## MnPd₅S (P4/mmm), substitutional vanadium impurity at the Mn site, 1/4 substitution
r²SCAN+rVV10 results
density of states N(E) averaged over approximately EF ± 0.4 eV: 0.441 states/eV per atom
DOS spin polarization near EF: 18.84 %
total spin moment per cell: 16.73 Bohr magnetons
largest local spin magnetic moment μ_spin: 4.400 Bohr magnetons

## Cr2RuIr5 (I4/mmm)
DFT-LDA results
density of states N(E) averaged over approximately EF ± 0.4 eV: 0.888 states/eV per atom
DOS spin polarization near EF: 26.54 %
largest local spin magnetic moment μ_spin: 1.283 Bohr magnetons

## Ca3V2O7 (I4/mmm)
OFR2 results
density of states N(E) averaged over approximately EF ± 0.4 eV: 0.294 states/eV per atom

## PdNb2S6 (C2/m)
rVV10 results
density of states N(E) averaged over approximately EF ± 0.4 eV: 0.170 states/eV per atom

## RuNiAl12 (Amm2), neutral Ru interstitial, 28-atom cell
HSE results
density of states N(E) averaged over approximately EF ± 0.4 eV: 0.313 states/eV per atom

## Zr14ReTe12 (I4/m)
r²SCAN+D3(BJ)-ATM+SOC results
density of states N(E) averaged over approximately EF ± 0.4 eV: 0.574 states/eV per atom

## Gd₃AlO (P4̄m2), under 1.5 GPa pressure
vdW-DF-cx+U results
density of states N(E) averaged over approximately EF ± 0.4 eV: 0.501 states/eV per atom
largest local spin magnetic moment μ_spin: 6.976 Bohr magnetons

## Co₁₃Pd (Cm), neutral Co vacancy (site 3 of 13), simulation box of 42 atoms
HSEsol results
remark: doubtful: the run may have ended in a false, metastable or unconverged electronic or spin state
density of states N(E) averaged over approximately EF ± 0.4 eV: 0.313 states/eV per atom
DOS spin polarization near EF: -41.31 %
total spin moment per cell: 74.02 Bohr magnetons
largest local spin magnetic moment μ_spin: 2.147 Bohr magnetons